Computed values

- CuVF6 (P-1), at 300 K: r²SCAN median group velocity of heat-carrying phonons along the direction of lowest thermal conductivity 1.8 km/s, median phonon scattering time for heat-carrying modes in the direction of poorest heat conduction 3.7 ps